orthorhombic Ga2Sr5N4 (space group No. 64) by DFT (r2SCAN) → elastic stiffness constant C11 111 GPa, elastic stiffness constant C12 34.3 GPa, elastic stiffness constant C13 24.6 GPa, elastic stiffness constant C22 114 GPa, elastic stiffness constant C23 34.7 GPa, elastic stiffness constant C33 101 GPa
monoclinic CoSr2O3Cl (space group No. 11) by r²SCAN+U → elastic stiffness constant C46 -2.9 GPa
orthorhombic W4Ta3Ti (space group No. 71) by DFT (r2SCAN) → elastic stiffness constant C44 67.8 GPa, elastic stiffness constant C55 74.2 GPa, elastic stiffness constant C66 86.1 GPa
Mg2CrV3O8 (space group R-3) by r²SCAN+U → elastic stiffness constant C15 -0.6 GPa
orthorhombic WMgBa2N4 (space group No. 59) by DFT (r2SCAN) (remark: elastically unstable) → elastic stiffness constant C44 -27.4 GPa, elastic stiffness constant C55 44.6 GPa, elastic stiffness constant C66 51.0 GPa
C5H6CoO4 (space group P2/c) by r²SCAN+rVV10 → elastic stiffness constant C11 43.0 GPa, elastic stiffness constant C12 14.3 GPa, elastic stiffness constant C13 18.1 GPa, elastic stiffness constant C22 40.4 GPa, elastic stiffness constant C23 5.9 GPa, elastic stiffness constant C33 28.1 GPa
Sc4Pd5Pt (space group C2/m) by DFT (r2SCAN) → elastic stiffness constant C11 182 GPa, elastic stiffness constant C12 125 GPa, elastic stiffness constant C13 112 GPa, elastic stiffness constant C22 179 GPa, elastic stiffness constant C23 89.0 GPa, elastic stiffness constant C33 202 GPa
LaPt2GaAl (space group P4/nmm) by DFT (r2SCAN) (remark: elastically unstable) → elastic stiffness constant C11 174 GPa, elastic stiffness constant C12 79.8 GPa, elastic stiffness constant C13 116 GPa, elastic stiffness constant C33 162 GPa, elastic stiffness constant C44 33.5 GPa, elastic stiffness constant C66 -6.1 GPa
tetragonal Zn7AuY2 (space group No. 115) by DFT (r2SCAN) → elastic stiffness constant C11 102 GPa, elastic stiffness constant C12 77.6 GPa, elastic stiffness constant C13 85.2 GPa, elastic stiffness constant C33 112 GPa, elastic stiffness constant C44 38.8 GPa, elastic stiffness constant C66 37.2 GPa
HfP2O6F2 (space group P-3m1) by r²SCAN+rVV10 → elastic stiffness constant C11 181 GPa, elastic stiffness constant C12 46.8 GPa, elastic stiffness constant C13 16.7 GPa, elastic stiffness constant C33 17.2 GPa, elastic stiffness constant C44 29.1 GPa, elastic stiffness constant C14 -15.3 GPa
orthorhombic TaCu3Se2S2 (space group No. 35) by DFT (r2SCAN) → elastic stiffness constant C11 80.9 GPa, elastic stiffness constant C12 31.5 GPa, elastic stiffness constant C13 16.4 GPa, elastic stiffness constant C22 70.0 GPa, elastic stiffness constant C23 15.8 GPa, elastic stiffness constant C33 88.3 GPa
Ho2Cu(SO4)2(TeO3)2 (space group P-1) by DFT (r2SCAN) → elastic stiffness constant C44 37.7 GPa, elastic stiffness constant C55 51.8 GPa, elastic stiffness constant C66 32.9 GPa, elastic stiffness constant C14 7.5 GPa, elastic stiffness constant C15 1.5 GPa, elastic stiffness constant C16 11.4 GPa